First-principles data

compound	space group	theory	result
Eu4 Pd1 Pt1	C2/m	HSE06	unit-cell volume (12 atoms) 455.2 Å³; volume per atom 37.93 Å³
Ni4InSe8	F-43m	r2SCAN	cell volume (Z = 4) 1108 Å³
Cr1 Nb1 Zn4	F$\bar{4}$3m	r2SCAN	conventional cell volume 348.4 Å³; number of formula units Z 4
Ba1 Hf2 O6 Sr1	Amm2	PBE	conventional cell volume 288.4 Å³; number of formula units Z 2
In2 Mg10 O13	P$\bar{1}$	r2SCAN	cell volume (Z = 1) 254.5 Å³
LaTiAu2Ga	I-4m2	optB86b-vdW	volume of the unit cell 211.3 Å³; number of formula units Z 2
Ca1 O6 Sb2 Sn1	R3	r2SCAN	unit cell volume (hexagonal axes) 493.6 Å³; number of formula units Z 3; volume per atom 16.45 Å³
CdAlSbSe	R3m	HSE06+D3	volume of the conventional unit cell (hexagonal axes) 333.0 Å³; number of formula units Z 3; volume per atom 27.75 Å³
Al4 Pd1 Sc5	P4/mmm	r2SCAN	unit cell volume (10 atoms) 189.3 Å³; volume per atom 18.93 Å³
Cu2 Ga2 Mo1 O16 W3	P1	HSE06	volume of the conventional unit cell 263.5 Å³; number of formula units Z 1
Ta2 Ti1 W4	R$\bar{3}$m	PBEsol	cell volume V (hexagonal axes, Z = 3) 339.1 Å³
CaCo4(TeO3)4Br2	C2/c	r2SCAN+U+rVV10	unit cell volume 1498 Å³; number of formula units Z 4
Mo1 S4 W1	C2/m	PET-MAD-S 1.6+D3(BJ) (machine-learned potential)	unit cell volume (24 atoms) 428.9 Å³
As1 P1 Sb2	R3m	PBE	volume of the conventional unit cell (hexagonal axes, Z = 3) 344.7 Å³
In1 Se2 Tl1	R3m	r2SCAN	volume of the unit cell (hexagonal axes) 325.4 Å³; number of formula units Z 3; volume per atom 27.12 Å³
S3 Ta2	P2$_1$/m	r2SCAN	unit cell volume 178.2 Å³; number of formula units Z 2
Pm3 Se2 Sn1	Immm	r2SCAN+rVV10	unit-cell volume 335.0 Å³; number of formula units Z 2
Ag5 Br2 P1 S4	Amm2	r2SCAN	cell volume (Z = 2) 541.2 Å³
rock-salt SrO	Fm-3m	r2SCAN	volume of the conventional unit cell 138.1 Å³; number of formula units Z 4
Al3 Gd3 Ge2 Ni1	P$\bar{6}$2m	MACE-MPA-0 (machine-learned potential)	conventional cell volume 179.5 Å³; number of atoms in the cell 9; volume per atom 19.94 Å³
Bi6 Ca1 Pt5	R32	PET-OMat-S (machine-learned potential)	unit cell volume (hexagonal axes, Z = 3) 904.1 Å³; volume per atom 25.11 Å³
Ge1 Ti8	I4/mmm	r2SCAN	unit cell volume (Z = 2) 301.7 Å³
Cd4 Mg1 S2 Se3	R3m	PET-OMAD-S+D3(BJ) (machine-learned potential)	conventional cell volume (hexagonal axes) 765.3 Å³; number of formula units Z 3
Hf2NiAl3	R-3m	r2SCAN	unit-cell volume (hexagonal axes, 18 atoms) 288.9 Å³
CaSc2O4	Cmcm	r2SCAN	volume of the conventional unit cell 331.2 Å³; number of atoms in the cell 28
Cr1 Cs1 P2 S7	C2	HSE06	unit cell volume 594.4 Å³; number of atoms in the cell 22
Al1 Cu1 Pt1	F$\bar{4}$3m	r2SCAN	unit cell volume 196.5 Å³; number of formula units Z 4
Al1 Mn2 W1	Fm$\bar{3}$m	PET-OMat-S (machine-learned potential)	unit cell volume (16 atoms) 206.1 Å³
AuBSe2	P3m1	r2SCAN	cell volume 81.06 Å³; number of formula units Z 1
CuPt-ordered In$_2$AsSb	R3m	PBEsol	unit cell volume (hexagonal axes) 377.0 Å³; number of atoms in the cell 12; volume per atom 31.42 Å³
Cu1 Ga5 Te8	P$\bar{4}$2m	PBEsol	volume of the conventional unit cell (Z = 1) 409.6 Å³; volume per atom 29.26 Å³
F6 Pd1 Ru1	P$\bar{3}$	PBEsol	volume of the unit cell (24 atoms) 302.8 Å³